DFT results

r2SCAN meta-GGA gives FeNiPtCu in Pmmm a total magnetic moment per atom of 1.11 μ_B/atom. r2SCAN meta-GGA predicts that Cs₃K₉B₂₄O₄₀Br₄ in Cm has a total magnetic moment per atom of 0.00 μ_B/atom. r2SCAN+U gives LaCeMo₂O₈ in I4̄ a total magnetic moment per atom of 0.25 μ_B/atom. optB88-vdW gives Hf₂VTe₆ in C2/m a total magnetic moment per atom of 0.18 μ_B/atom.